First-principles data

SrLaPSe (space group R3m) by r²SCAN+rVV10 shifted to the HSE06 gap → calculated blueshift of the absorption onset from the bandgap 0.29 eV, threshold energy for direct absorption of 10 per micrometer 2.13 eV, absorption coefficient at 589 nm from direct transitions 8.8 per μm, ideal solar cell efficiency η (thickness L = 0.5 μm, direct absorption) 20.7 %
Sr2ThH8 (space group Immm) by r²SCAN shifted to the HSE06 gap → calculated blueshift of the absorption onset from the bandgap 0.86 eV, threshold energy for direct absorption of 10 per micrometer 3.31 eV, absorption coefficient at 589 nm from direct transitions 0.00 per μm, ideal solar cell efficiency η (thickness L = 0.5 μm, direct absorption) 1.7 %